Simulation summary

Q: What does DFT-HSE06 give for the Ta_{Hf}-Mg_{Hf} associate in HfO2 (hafnium(IV) oxide) in Pca2_1, No. 29 (remark: some electrons of Mg_Hf–Ta_Hf(-5) may be the host's own; Mg_Hf–Ta_Hf(-5) may not be converged)?
A: The metastable ε(-5/-4) − Ev is 5.47 eV and the metastable Ec − ε(-5/-4) is 0.61 eV.

Task: estimate the DFT-HSE06 result for O on As's site next to Si on Ga's site in zinc-blende GaAs in F-43m (remark: O_As–Si_Ga(-2) has rearranged away from the named sites).
Answer: metastable ε(-2/-1) − Ev 0.80 eV and metastable Ec − ε(-2/-1) 0.55 eV

Q: What does DFT-r2SCAN give for the F_{i}-C_{N} associate in wurtzite gallium mononitride (remark: C_N–F_i can rearrange into a lower defect)?
A: The metastable ε(-1/0) − Ev is 1.71 eV and the metastable ε(-2/-1) − Ev is 0.93 eV.